Computed values

orthorhombic KPdPu2Se4 (Cmcm) | r²SCAN+rVV10 | plasma frequency: 1.34 eV | rms Fermi velocity: 1.93 ×10⁵ m/s | resistivity times mean free path: 61.2 ×10⁻¹⁶ Ω m² | lowest plasma frequency: 0.37 eV | highest plasma frequency: 2.17 eV | resistivity times mean free path along best axis: 23.9 ×10⁻¹⁶ Ω m²